DFT-r2SCAN run on tetragonal AuCu₆Pd in P4/mmm finished: elastic constant C11 = 213 GPa, elastic constant C12 = 141 GPa, elastic constant C13 = 144 GPa, elastic constant C33 = 210 GPa, elastic constant C44 = 88.0 GPa, elastic constant C66 = 83.9 GPa
DFT-r2SCAN run on Hf3Ir2Zn in Cmmm, 193Ir Mössbauer spectrum finished: Ir IS vs. Ir metal = 1.52 mm/s
DFT-PBEsol run on TiAu4 in C2/m, Pb substituting for Ti, 1 in 6 finished: substitution energy E_sub = 2.13 eV
r²SCAN+rVV10 run on (NH4)2C8O4F4 in C2/m finished: principal component of the electric field gradient at the oxygen site = -12.5 ×10²¹ V/m², EFG asymmetry (O) = 0.56, magnitude of e²qQ/h at the O site = 7.76 MHz, highest zero-field quadrupole resonance frequency of the O nuclei = 2.21 MHz, principal component of the electric field gradient at the nitrogen site = -0.27 ×10²¹ V/m², EFG asymmetry (N) = 0.64
DFT-PBEsol run on tetragonal PbTa₃ in I4̄2m finished: cell volume per atom = 19.7 Å³ per atom
r²SCAN+rVV10 run on triclinic Hg₂H₃S₂ in P1 finished: reflectance at 450 nm = 24 %, reflectance at 550 nm = 21 %, reflectance at 633 nm = 23 %, reflectance at 650 nm = 27 %
DFT-r2SCAN run on rhombohedral NiCo₃La₂ in R3̄m finished: principal component of the electric field gradient at the lanthanum site = -5.63 ×10²¹ V/m², EFG asymmetry (La) = 0.00, magnitude of e²qQ/h at the La site = 28.0 MHz, highest zero-field quadrupole resonance frequency of the La nuclei = 6.01 MHz, principal component of the electric field gradient at the cobalt site = -1.95 ×10²¹ V/m², EFG asymmetry (Co) = 0.82
r²SCAN+rVV10 run on BaLaCl5 in C2/c finished: hole mass 7° off the a-axis = 0.99 m0, effective hole mass along a direction tilted 7° from the normal to the a–b plane = 1.9 m0, hole effective mass along b = 5.0 m0
DFT-r2SCAN run on tetragonal molybdenum borosilicide (Mo₅SiB₂) in I4/mcm finished: plasma frequency ω_p = 4.67 eV, root-mean-square Fermi velocity = 4.33 ×10⁵ m/s, bulk resistivity × electron mean free path = 10.4 ×10⁻¹⁶ Ω m², smallest principal plasma frequency = 4.51 eV, largest principal plasma frequency = 4.96 eV, best-axis ρλ = 8.91 ×10⁻¹⁶ Ω m²
r²SCAN+rVV10 run on PtSnMoS6 in C2 finished: unit-cell parameter a = 6.257 angstrom, cell parameter along the b axis = 10.84 angstrom, unit cell dimension c = 5.563 angstrom, ρ = 5.303 g/cm^3, avg. NN distance r_NN = 2.422 angstrom, average distance between Mo and its 6 nearest neighbours = 2.417 angstrom
r²SCAN+U run on trirutile VTa₂O₆ finished: valence-band hole effective mass within the ab plane = 7.7 m0, m*_h,∥c = 4.6 m0
DFT-r2SCAN run on cubic Cr₄MnCoS₈ in F4̄3m, at a temperature of 600 K finished: ω at 50% κ_ph accumulation = 64 cm^-1, ω at 90% κ_ph accumulation = 149 cm^-1
DFT-r2SCAN run on AgCuAl2O4 in P-6m2 finished: static dielectric constant ε_0 = 9.6
DFT-HSE06 run on rhombohedral PZT 50/50 (Pb₂ZrTiO₆) in R3m, titanium-site molybdenum finished: (-1/-2) CTL above the VBM = 3.08 eV, (-1/-2) CTL below the CBM = 0.82 eV
DFT-r2SCAN run on orthorhombic Ga₃PdSr₂ in Pmm2 finished: elastic constant C44 = 19.7 GPa, elastic constant C55 = 23.4 GPa, elastic constant C66 = 27.0 GPa
HSE06 with spin–orbit coupling run on MgF2 in Pbcn, electrons finished: S (900 K, doping 1e+18 cm⁻³) = -554 uV/K, S (900 K, doping 1e+19 cm⁻³) = -357 uV/K, S (900 K, doping 1e+20 cm⁻³) = -172 uV/K
DFT-r2SCAN run on amorphous Co70B16W14 (remark: a learned potential made the glass) finished: vibrational specific heat (harmonic, T = 100 K) = 0.175 J/g·K, vibrational specific heat (harmonic, T = 150 K) = 0.241 J/g·K, vibrational specific heat (harmonic, T = 200 K) = 0.280 J/g·K, vibrational specific heat (harmonic, T = 250 K) = 0.303 J/g·K, vibrational specific heat (harmonic, T = 300 K) = 0.318 J/g·K, vibrational specific heat (harmonic, T = 400 K) = 0.336 J/g·K
r²SCAN+rVV10 run on Ba3B2S6 in C2/c, at 600 K finished: lattice thermal conductivity = 0.93 W/(m·K), k_L (no isotope scattering) = 0.93 W/(m·K), κ_L at 100 nm grain size = 0.77 W/(m·K), lattice heat diffusivity = 0.62 mm²/s, ρc_v = 1.49 MJ/(m³ K), anharmonic linewidth/frequency (heat-capacity-weighted, %) = 5.0
r²SCAN+rVV10 run on monoclinic HgAg₂SiTeS₃ in Cm finished: occupied Te 5s band centre relative to the VBM = -11.35 eV, number of 5p electrons per tellurium atom in filled states = 4.5, occupied Te 5p band centre relative to the VBM = -2.70 eV, number of 3p electrons per sulfur atom in filled states = 4.8, occupied S 3p band centre relative to the VBM = -3.66 eV
vdW-DF3-opt2 run on hexagonal boron trichloride (BCl₃) in P6₃/m, at p = 2 GPa (remark: without LO-TO splitting) finished: highest optical phonon frequency at Γ = 906 cm^-1
r²SCAN+rVV10 with HSE06 band edges run on orthorhombic MgCa₂As₂ in Cmc2₁, magnesium-site chromium, optimal growth conditions for forming the defect finished: formation energy at the VBM for charge state +3 = 0.56 eV, formation energy at the VBM for charge state +2 = 0.01 eV, formation energy at the VBM for charge state +1 = 0.08 eV, formation energy at the VBM for charge state 0 = 0.55 eV, formation energy at the VBM for charge state -1 = 1.51 eV
DFT-r2SCAN run on trigonal NiSrTeO₆ in P312 finished: formation energy per atom = -1.65 eV atom⁻¹
r²SCAN+SOC run on hexagonal Ru₃Ti in P6₃/mmc finished: cell volume per atom = 14.0 Å³ per atom
DFT-r2SCAN run on tetragonal Al₃PdCe in I4mm finished: Fermi-level DOS projected onto Ce 5d orbitals (per eV per Ce atom) = 0.81, Fermi-level DOS projected onto Ce 4f orbitals (per eV per Ce atom) = 1.49, Fermi-level DOS projected onto Pd 4d orbitals (per eV per Pd atom) = 0.16, Fermi-level DOS projected onto Al 3p orbitals (per eV per Al atom) = 0.31